tetragonal MgZnO2 (P-4m2); PBE+D3(BJ)-ATM; unit cell volume 47.97 Å³; number of formula units Z 1
cubic NaBaCdBi (F-43m); AM05; conventional cell volume 527.2 Å³; number of atoms in the cell 16; volume per atom 32.95 Å³
Li2AcSn (Fm-3m); r²SCAN; conventional cell volume (16 atoms) 378.6 Å³
tetragonal MnNi3H2 (P4/mmm); r²SCAN; volume of the conventional unit cell (6 atoms) 49.32 Å³